Computed values

r²SCAN with HSE06's shift run on amorphous Si0.82Al0.09Sr0.09O1.865 (remark: a learned potential made the glass) finished: calculated Tauc gap = 7.085 eV, refractive index at 633 nm = 1.509
r²SCAN+rVV10 run on potassium lanthanum sulfide (KLaS2) (#166) finished: bulk modulus = 42 GPa
hybrid DFT (HSE06) run on CuCaCsF6 (#74) finished: calculated band gap = 3.76 eV
DFT (r2SCAN) run on Rb2KZnF6 (I4/m) finished: calculated whole band gap of the insulating spin = 6.98 eV